At the rev-vdW-DF2+U level, NaFePb2O6 in R3 (remark: another spin order may be lower) shows a total magnetic moment of 3.02 μB per formula unit.

According to r²SCAN, Zn6Zr2La in P6/mmm, #191 (remark: the magnetic order is undecided) has a total magnetic moment of 0.94 μB per formula unit.

At the rSCAN level, FeBaSeO6 in P312, #149 (remark: another spin order may be lower) shows a total magnetic moment of 2.00 μB per formula unit.

According to r²SCAN, CuYOSe in P4/nmm, #129 has a total magnetic moment of 0.00 μB per formula unit.

According to r2SCANh, NaBiO2 in C2/c has a total magnetic moment of 0.00 μB per formula unit.

According to r²SCAN, Ag3KSe2 in P-3m1, #164 has a total magnetic moment of 0.00 μB per formula unit.

At the r2SCAN+rVV10 level, TiSeS in Pmn21 shows a total magnetic moment of 0.00 μB per formula unit.

According to r²SCAN, CrMgLuO4 in Imma, #74 has a total magnetic moment of 0.00 μB per formula unit.